DFT results

- tetragonal lanthanum vanadate [I4$_1$/amd]: r2SCAN formation enthalpy -3.3 eV per atom
- tetragonal YScInN$_3$ [I4mm]: PBEsol cell parameter a 3.308 Å, c-axis length 14.01 Å, theoretical density 6.296 g/cm^3, mean distance to the closest neighbouring atom 2.257 Å
- rhombohedral Tl$_2$NiPtO$_6$ [R3]: r2SCAN+U calculated smallest direct band-gap energy E$_g$,dir 0.68 eV
- trigonal Rb$_2$Mg$_4$P$_3$ [P$\bar{3}$m1]: r2SCAN magnetic moment 0.0 Bohr magnetons per atom